{"compound": "La3CuSnSe7", "space_group": "P63, no. 173", "method": "r2SCAN+rVV10", "density-of-states mass of conduction electrons [m₀]": 1.3, "electron effective density of states (Nc) at 300 K [per cm³]": 3.6e+19, "gap to the next-higher conduction band [eV]": 0.37, "hole mass [m₀]": 1.3, "hole density-of-states effective mass [m₀]": 2.1, "hole effective density of states (Nv) at 300 K [per cm³]": 7.7e+19}
{"compound": "C12H13NO3", "space_group": "P21", "method": "r2SCAN+rVV10", "density-of-states mass of conduction electrons [m₀]": 9.6, "electron effective density of states (Nc) at 300 K [per cm³]": 7.5e+20, "gap to the next-higher conduction band [eV]": 0.00, "hole mass [m₀]": 3.0, "hole density-of-states effective mass [m₀]": 11, "hole effective density of states (Nv) at 300 K [per cm³]": 8.8e+20}
{"compound": "AgAl5S8", "space_group": "F-43m, no. 216", "method": "r2SCAN", "density-of-states mass of conduction electrons [m₀]": 0.28, "electron effective density of states (Nc) at 300 K [per cm³]": 3.8e+18, "gap to the next-higher conduction band [eV]": 0.09, "hole mass [m₀]": 1.5, "hole density-of-states effective mass [m₀]": 7.9, "hole effective density of states (Nv) at 300 K [per cm³]": 5.6e+20}
{"compound": "NH4CaCl3", "space_group": "Pmc21, no. 26", "method": "r2SCAN", "density-of-states mass of conduction electrons [m₀]": 0.45, "electron effective density of states (Nc) at 300 K [per cm³]": 7.6e+18, "gap to the next-higher conduction band [eV]": 0.49, "hole mass [m₀]": 3.6, "hole density-of-states effective mass [m₀]": 8.1, "hole effective density of states (Nv) at 300 K [per cm³]": 5.8e+20}
{"compound": "RbTa3O6(TeO3)2", "space_group": "Pbcm", "method": "r2SCAN", "density-of-states mass of conduction electrons [m₀]": 3.5, "electron effective density of states (Nc) at 300 K [per cm³]": 1.6e+20, "gap to the next-higher conduction band [eV]": 0.00, "hole mass [m₀]": 5.7, "hole density-of-states effective mass [m₀]": 6.2, "hole effective density of states (Nv) at 300 K [per cm³]": 3.8e+20}
{"compound": "Sc(NO3)3·5H2O", "space_group": "P-1, no. 2", "method": "r2SCAN+rVV10", "density-of-states mass of conduction electrons [m₀]": 18, "electron effective density of states (Nc) at 300 K [per cm³]": 1.9e+21, "gap to the next-higher conduction band [eV]": 0.09, "hole density-of-states effective mass [m₀]": 32, "hole effective density of states (Nv) at 300 K [per cm³]": 4.5e+21, "energy offset between the first and second valence bands [eV]": 0.00}
{"compound": "Y(CN2)F", "space_group": "P21/m, no. 11", "method": "r2SCAN", "density-of-states mass of conduction electrons [m₀]": 1.6, "electron effective density of states (Nc) at 300 K [per cm³]": 4.9e+19, "gap to the next-higher conduction band [eV]": 0.62, "hole mass [m₀]": 0.92, "hole density-of-states effective mass [m₀]": 2.4, "hole effective density of states (Nv) at 300 K [per cm³]": 9.4e+19}
{"compound": "C18H26CuN4O4S2", "space_group": "P-1, no. 2", "method": "r2SCAN+rVV10", "density-of-states mass of conduction electrons [m₀]": 12, "electron effective density of states (Nc) at 300 K [per cm³]": 1e+21, "CB1–CB2 separation within the CBM spin channel [eV]": 0.99, "energy offset to the CBM of the other spin channel [eV]": 1.02, "hole density-of-states effective mass [m₀]": 9.5, "hole effective density of states (Nv) at 300 K [per cm³]": 7.4e+20}
{"compound": "Ca2MgAl2Si3O12", "space_group": "P1", "method": "r2SCAN", "density-of-states mass of conduction electrons [m₀]": 0.46, "electron effective density of states (Nc) at 300 K [per cm³]": 7.8e+18, "gap to the next-higher conduction band [eV]": 1.71, "hole mass [m₀]": 13, "hole density-of-states effective mass [m₀]": 20, "hole effective density of states (Nv) at 300 K [per cm³]": 2.3e+21}
{"compound": "La3Y2Ga3O12", "space_group": "Ia-3d, no. 230", "method": "r2SCAN", "density-of-states mass of conduction electrons [m₀]": 0.46, "electron effective density of states (Nc) at 300 K [per cm³]": 8e+18, "gap to the next-higher conduction band [eV]": 1.00, "hole mass [m₀]": 9.2, "hole density-of-states effective mass [m₀]": 14, "hole effective density of states (Nv) at 300 K [per cm³]": 1.3e+21}
{"compound": "Sm3WO6(BO3)", "space_group": "P63", "method": "r2SCAN", "density-of-states mass of conduction electrons [m₀]": 3.2, "electron effective density of states (Nc) at 300 K [per cm³]": 1.4e+20, "gap to the next-higher conduction band [eV]": 0.17, "hole mass [m₀]": 4.1, "hole density-of-states effective mass [m₀]": 8.0, "hole effective density of states (Nv) at 300 K [per cm³]": 5.7e+20}
{"compound": "Ba2GeS4", "space_group": "Pnma, no. 62", "method": "r2SCAN+rVV10", "density-of-states mass of conduction electrons [m₀]": 0.93, "electron effective density of states (Nc) at 300 K [per cm³]": 2.2e+19, "gap to the next-higher conduction band [eV]": 0.09, "hole mass [m₀]": 0.88, "hole density-of-states effective mass [m₀]": 1.7, "hole effective density of states (Nv) at 300 K [per cm³]": 5.7e+19}